DFT results

Compound, Symmetry, Theory, Result
TaIrGe, F-43m, DFT (PBEsol), conventional cell volume 211.9 Å³; number of atoms in the cell 12; volume per atom 17.66 Å³
monoclinic Nb4Te5S, "Cm, monoclinic", MACE-MPA-0 (machine-learned potential), unit cell volume 504.9 Å³; number of formula units Z 2
trigonal SrCd2Sb2, "P-3m1, trigonal", DFT (PBE), cell volume V 156.8 Å³; number of formula units Z 1
Ba, Fm-3m, DFT (PBE), cell volume 257.3 Å³; number of atoms in the cell 4; volume per atom 64.31 Å³
HfO2, P42/nmc, r2SCAN meta-GGA, unit-cell volume (6 atoms) 65.61 Å³
monoclinic AgZnSO4F, "C2/c, monoclinic", SevenNet-l3i5 (machine-learned potential), unit-cell volume (32 atoms) 410.8 Å³
Mg7In3, C2/m, r2SCAN meta-GGA, cell volume (Z = 2) 447.2 Å³
NaCuAl2Si, P4/nmm, r2SCAN meta-GGA, volume of the conventional unit cell 173.9 Å³; number of atoms in the cell 10; volume per atom 17.39 Å³